Computed values

With PBEsol, we obtain for CrRh$_{2}$Se$_{4}$ [C2/m] a plasma energy of the carriers of each spin of 1.6 eV, a DOS at E$_{F}$ per spin channel of 0.35 per eV per atom, an electron-phonon coupling strength for carriers of either spin of 0.68 and a spin-resolved λ$_{tr}$ (either spin channel) of 0.71. With r2SCAN, we obtain for ErZnSn2 [P4/nmm] an absorption cross section per unit volume of a small sphere in water from 400 to 700 nm of 11 μm²/μm³ and an absorption cross section per unit volume of a small sphere in water from 700 to 1350 nm of 6.1 μm²/μm³. Calculations on negative charge carriers (e⁻) in magnesium hydrogen selenite [P2$_{1}$/c] with HSE06 + spin-orbit coupling yield a Seebeck coefficient S at T = 600 K and doping concentration 1e+18 cm⁻³ of -675 uV/K, a Seebeck coefficient S at T = 600 K and doping concentration 1e+19 cm⁻³ of -477 uV/K, a Seebeck coefficient S at T = 600 K and doping concentration 1e+20 cm⁻³ of -283 uV/K and a Seebeck coefficient S at T = 600 K and doping concentration 1e+21 cm⁻³ of -116 uV/K. Calculations on Cu$_{2}$IrNa$_{3}$O$_{6}$ [C2/m] with r2SCAN yield a modulus of the Cu atomic spin moment with SO coupling of 0.83 Bohr magnetons, a modulus of the Ir atomic spin moment with SO coupling of 0.45 Bohr magnetons and a modulus of the O atomic spin moment with SO coupling of 0.26 Bohr magnetons. Calculations on the 193Ir Mössbauer spectrum of Zr12IrIn3 [P4/mmm] with r2SCAN yield a chemical isomer shift of Ir relative to iridium metal of 1.47 mm/s. With PET-OMat-S (machine-learned potential), we obtain for CPbV$_{2}$ [P6$_{3}$/mmc] an elastic stiffness coefficient c$_{44}$ of 49.94 GPa, a Poisson's ratio (Hill) of 0.283, a longitudinal wave velocity of the polycrystalline aggregate of 4.479 km/s, a v$_{t}$ (polycrystal) of 2.463 km/s and a Debye temperature from elastic constants of 335.2 K. Calculations on F$_{9}$Ga$_{2}$Rb$_{3}$ [P6$_{3}$/mmc] with r2SCAN yield an in-plane (ab) hole effective mass of 9.0 m0. Calculations on the (101) surface of Ni4Pt [I4/m] (ending in Ni over Ni and Pt) with r2SCAN yield a surface energy of 2.3 J m-2.